formula & symmetry & theory & result \\
\hline
Sc4PSe3 & Cmmm & r2SCAN meta-GGA & Sc 3d electron count per atom (filled states) 1.9; normalized first moment of the occupied Sc 3d projected density of states about E$_{F}$ -3.28 eV; P 3p electron count per atom (filled states) 4.1; normalized first moment of the occupied P 3p projected density of states about E$_{F}$ -3.80 eV; Se 4p electron count per atom (filled states) 4.8; normalized first moment of the occupied Se 4p projected density of states about E$_{F}$ -4.95 eV \\
TaMo3 & P21/m & r2SCAN meta-GGA & Ta 5d electron count per atom (filled states) 3.9; normalized first moment of the occupied Ta 5d projected density of states about E$_{F}$ -2.53 eV; Mo 4d electron count per atom (filled states) 5.2; normalized first moment of the occupied Mo 4d projected density of states about E$_{F}$ -2.61 eV \\
CaAu$_{7}$Ga$_{2}$Sn$_{2}$ & Cmmm & r2SCAN meta-GGA & Au 5d electron count per atom (filled states) 9.7; normalized first moment of the occupied Au 5d projected density of states about E$_{F}$ -4.74 eV; Ga 4s electron count per atom (filled states) 1.4; normalized first moment of the occupied Ga 4s projected density of states about E$_{F}$ -6.75 eV; Ga 4p electron count per atom (filled states) 2.4; normalized first moment of the occupied Ga 4p projected density of states about E$_{F}$ -4.18 eV \\
Mg$_{2}$PdAg & Fm-3m & r2SCAN meta-GGA & Pd 4d electron count per atom (filled states) 9.7; normalized first moment of the occupied Pd 4d projected density of states about E$_{F}$ -3.03 eV; Ag 4d electron count per atom (filled states) 9.9; normalized first moment of the occupied Ag 4d projected density of states about E$_{F}$ -5.50 eV \\
ScTaRh$_{2}$Sb$_{2}$ & Pmn2$_{1}$ & r2SCAN meta-GGA & Sb 5s electron count per atom (filled states) 1.5; occupied Sb 5s band center relative to the valence band maximum -10.26 eV; Sb 5p electron count per atom (filled states) 3.6; occupied Sb 5p band center relative to the valence band maximum -3.64 eV \\
SrFeNiAs2 & I-4m2 & r2SCAN meta-GGA & As 4p electron count per atom (filled states) 4.2; normalized first moment of the occupied As 4p projected density of states about E$_{F}$ -3.71 eV \\
In$_{5}$Ga$_{7}$ & P1 & r2SCAN meta-GGA & Ga 4p electron count per atom (filled states) 2.0; normalized first moment of the occupied Ga 4p projected density of states about E$_{F}$ -3.71 eV \\
Pd$_{8}$Si$_{2}$As & C2/m & r2SCAN meta-GGA & Pd 4d electron count per atom (filled states) 9.3; normalized first moment of the occupied Pd 4d projected density of states about E$_{F}$ -3.27 eV; Si 3p electron count per atom (filled states) 2.7; normalized first moment of the occupied Si 3p projected density of states about E$_{F}$ -4.67 eV; As 4s electron count per atom (filled states) 1.6; normalized first moment of the occupied As 4s projected density of states about E$_{F}$ -12.14 eV \\
K2Cd2Si2O7 & P-31m & r2SCAN meta-GGA & O 2p electron count per atom (filled states) 5.2; occupied O 2p band center relative to the valence band maximum -2.42 eV \\
Sc$_{3}$HfNi$_{2}$ & Pmc2$_{1}$ & r2SCAN meta-GGA & Sc 3d electron count per atom (filled states) 1.9; normalized first moment of the occupied Sc 3d projected density of states about E$_{F}$ -1.53 eV; Hf 5d electron count per atom (filled states) 3.1; normalized first moment of the occupied Hf 5d projected density of states about E$_{F}$ -1.83 eV; Ni 3d electron count per atom (filled states) 8.8; normalized first moment of the occupied Ni 3d projected density of states about E$_{F}$ -2.22 eV \\
FeCo$_{2}$GaN & P4/mmm & r2SCAN meta-GGA & Fe 3d electron count per atom (filled states) 6.7; normalized first moment of the occupied Fe 3d projected density of states about E$_{F}$ -2.80 eV; Co 3d electron count per atom (filled states) 7.8; normalized first moment of the occupied Co 3d projected density of states about E$_{F}$ -2.02 eV; Ga 4s electron count per atom (filled states) 1.3; normalized first moment of the occupied Ga 4s projected density of states about E$_{F}$ -7.90 eV \\
TiTa$_{2}$Nb & P4/mmm & r2SCAN meta-GGA & Ti 3d electron count per atom (filled states) 2.8; normalized first moment of the occupied Ti 3d projected density of states about E$_{F}$ -1.27 eV; Ta 5d electron count per atom (filled states) 4.0; normalized first moment of the occupied Ta 5d projected density of states about E$_{F}$ -1.61 eV; Nb 4d electron count per atom (filled states) 4.4; normalized first moment of the occupied Nb 4d projected density of states about E$_{F}$ -1.69 eV \\